Computed values

Calculations on Rb4La3YS8 [R-3m] with r2SCAN+rVV10 yield a nearest neighbours (Y–S) of 2.80 Å, a nearest neighbours (La–S) of 2.89 Å and a nearest neighbours (Rb–S) of 3.33 Å.
With r2SCAN+U, we obtain for BaTi2(P2O7)2 [C2/c] a nearest neighbours (P–O) of 1.51 Å, a nearest neighbours (Ti–O) of 1.98 Å and a nearest neighbours (Ba–O) of 2.82 Å.